First-principles data

| formula | symmetry | system | theory | remark | result | measured |
|---|---|---|---|---|---|---|
| monoclinic InCrCl₆ | C2, no. 5 | at 600 K | r2SCAN+U+rVV10 | - | lattice thermal conductivity within one 100 nm grain (a) 1.7 W/(m K); lattice thermal conductivity within one 100 nm grain (b) 1.6 W/(m K); lattice thermal conductivity within one 100 nm grain (c) 0.54 W/(m K) | - |
| C17H7BrMnNO4 | P-1 | - | r2SCAN+rVV10 | - | nearest neighbours (H–C) 1.08 Å; nearest neighbours (C–O) 1.15 Å; nearest neighbours (N–C) 1.33 Å; nearest neighbours (C–C) 1.36 Å; nearest neighbours (Mn–C) 1.79 Å; nearest neighbours (C–Br) 1.90 Å | - |
| tetragonal YAgSb₂ | P4/nmm, no. 129 | - | DFT (r2SCAN) | - | electron phonon coupling lambda 0.34; three lowest branches share of lambda 13 %; superconducting temperature 0.00 K; superconducting temperature anisotropic 0.17 K; Sommerfeld coefficient with phonon enhancement 3.9 mJ/(K² mol of formula units); states of both spins at Fermi level 0.31 per eV per atom | - |
| TeSe2 | R-3m | - | HSE06+SOC | - | undoped conductivity over relaxation time (300 K) 0.0057 ×10¹⁸ per Ω m s; undoped conductivity over relaxation time (600 K) 0.30 ×10¹⁸ per Ω m s; undoped conductivity over relaxation time (900 K) 1.3 ×10¹⁸ per Ω m s | - |
| monoclinic La₄VP₂Se | P2/m, no. 10 | - | DFT (PBEsol) | not the ground state | lowest optical phonon at the zone centre (negative if imaginary) 56.85 cm⁻¹ | - |
| LiTiSi2O6 | C2/c | - | r2SCAN+U shifted to the HSE06 gap | - | onset of direct absorption at 1 per μm 2.94 eV; theoretical onset above band gap 0.03 eV; onset of direct absorption at 10 per μm 6.29 eV; direct absorption at 589 nm 0.00 per μm; efficiency of an ideal solar cell 0.5 μm thick by direct absorption 4.3 % | - |
| rhombohedral Lu₂MoFe₃ | R-3m, no. 166 | - | DFT (r2SCAN) | - | density 10.29 g/cm³; energy above competing phases 48 meV/atom; cohesive energy 4.71 eV/atom; states at Fermi level 0.87 per eV per atom | - |
| orthorhombic ZnWO₃F₂ | Cmcm, no. 63 | - | r2SCAN with HSE06 band edges | - | p type limit above valence band 2.33 eV; n type limit below conduction band 0.66 eV | - |
| tetragonal NiRhIn₂ | P4/mmm, no. 123 | - | DFT (r2SCAN) | - | mean Bader basin volume (Ni) 14.1 Å³; mean Bader basin volume (Rh) 17.9 Å³; mean Bader basin volume (In) 15.8 Å³ | - |
| a-Al₂O₃-CaO-SiO₂ (molar ratio 23.5:42:34.6) | - | - | r2SCAN with HSE06's shift | a learned potential made the glass | theoretical Tauc gap 6.090 eV; refractive index at 633 nm 1.638 | - |
| orthorhombic MgHg₂Se₃ | Imm2, no. 44 | F(Se) center, site 2b at 0 0.5 0.27 | r2SCAN+rVV10 with HSE06 band edges | - | transition level above valence band (+1/0) 0.96 eV; transition level below conduction band (+1/0) 0.01 eV | - |
| AgHg2AlSe4 | I-42m | - | r2SCAN+rVV10 | - | gap slope with pressure 41.9 meV/GPa; theoretical gap slope with log volume -2.39 eV; theoretical least direct gap slope with log volume -2.39 eV; hydrostatic bulk modulus 57.1 GPa | - |
| trigonal GaAl₂P₂As | P3m1, no. 156 | at 1 GPa | DFT (r2SCAN) | - | lattice constant a 3.899 Å; lattice constant c 9.544 Å; density 3.443 g/cm³; mean distance to the nearest neighbour 2.371 Å; shortest distance from P to its first shell of neighbours 2.358 Å; longest distance from P to its first shell of neighbours 2.377 Å | - |
| Ag2SnGeS4 | Pmn21 | - | DFT (r2SCAN) | - | mean static permittivity 14.9; mean polar phonon 28 meV; mean phonon 21 meV | - |
| (0001)-oriented hexagonal SrV₆O₁₁ surface | P6₃/mmc, no. 194 | V-terminated, with 4 O beneath and, on the other side, SrVO₃-terminated, with V beneath | DFT (r2SCAN) | - | mean surface energy 0.94 J/m²; mean tensile surface stress averaged over directions 0.2 N/m | - |
| CoPd3 | Pm-3m | - | DFT (r2SCAN) | - | site moments (Co) 2.28 μB; site moments (Pd) 0.34 μB | CoPd3 (phase not stated): ordered moment = 1.92 μB (for Co, neutron diffraction); CoPd3 (phase not stated): ordered moment = 0.45 μB (for Pd, neutron diffraction) |